Formula  Space group  System  Method  Remark  Result
tetragonal Nb2Se  P4/nmm, No. 129  -  r2SCAN+rVV10  -  ħω_p (intraband, unscreened) 2.97 eV; smallest principal Drude plasma energy ħω_p 2.05 eV; lowest plasmon frequency 21.50 eV; solar absorptivity of the opaque material 44 %; VLT (10 nm film) 27 %; width of the hyperbolic frequency range 0.00 eV
monoclinic Ca5LaN4  C2/m, No. 12  -  r2SCAN  -  cohesive energy (E_coh) 4.32 eV/atom; volumetric mass density 3.20 g/cm3
Cu2BeSiSe4  I-42m  -  r2SCAN  -  energy above the ground-state hull 37 meV per atom; cohesive energy (E_coh) 3.77 eV/atom; volumetric mass density 5.06 g/cm3
rhombohedral AuFePt2  R-3m, No. 166  -  r2SCAN  -  EFG V_zz (Fe) -3.45 ×10²¹ V/m²; EFG asymmetry (Fe) 0.00
rhombohedral AgBa2Pd3  R-3m, No. 166  -  r2SCAN  -  Pd quadrupolar coupling constant C_Q (absolute value) 195 MHz; frequency of the uppermost Pd NQR line 57.0 MHz; EFG V_zz (Ag) -14.9 ×10²¹ V/m²; EFG asymmetry (Ag) 0.00
MgGeBr4  R-3m  -  r2SCAN+rVV10  -  energy above the ground-state hull 13 meV per atom; cohesive energy (E_coh) 3.09 eV/atom; volumetric mass density 4.15 g/cm3
cubic O4Sc2Zn  Fd-3m, No. 227  -  ensemble Monte Carlo (on r2SCAN's valleys corrected by HSE06)  -  average electron velocity over the first 50 nm at 300 kV/cm 1.30 10⁷ cm/s; v_drift (electrons, F = 300 kV/cm) 1.34 10⁷ cm/s
monoclinic Fe2MgPd8  C2/m, No. 12  -  r2SCAN  -  g(E_F) 0.53 per eV per atom
LuPtSi  Pnma  -  Eliashberg theory (on r2SCAN's linear response, with PBEsol's spin-orbit correction)  -  λ⟨ω²⟩ (r2SCAN, with any SOC correction) 152 meV²; ω_ln 13.8 meV
monoclinic FeO8Tc2  C2/m, No. 12  -  r2SCAN+rVV10  -  magnetisation μ_0M 0.30 T; electron spin polarisation at ε_F -100 %
orthorhombic AlMg  Cmcm, No. 63  -  r2SCAN  -  unscreened plasma frequency 8.35 eV; rms band velocity at the Fermi level 11.9 ×10⁵ m/s; figure of merit ρ_0λ 8.93 ×10⁻¹⁶ Ω m²; minimum unscreened plasma frequency 7.98 eV; ω_p,max 8.75 eV; ρ × λ (best axis) 7.85 ×10⁻¹⁶ Ω m²
orthorhombic S5Sb2Te  Cmcm, No. 63  n-type carriers  r2SCAN + spin-orbit coupling  The undoped crystal's own electrons and holes change the coefficient by 10 μV/K or more up to 10¹⁸ per cm³ at 600 K and up to 10¹⁹ at 900 K, and the second set's often at heavier doping and lower temperature too. Those values hang on the gap, and on giving electrons and holes the same relaxation time. r2SCAN usually makes a gap too narrow  Seebeck coefficient at 600 K and a carrier concentration of 1e+18 cm⁻³ -328 μV K⁻¹; Seebeck coefficient at 600 K and a carrier concentration of 1e+19 cm⁻³ -334 μV K⁻¹; Seebeck coefficient at 600 K and a carrier concentration of 1e+20 cm⁻³ -161 μV K⁻¹; Seebeck coefficient at 600 K and a carrier concentration of 1e+21 cm⁻³ -11 μV K⁻¹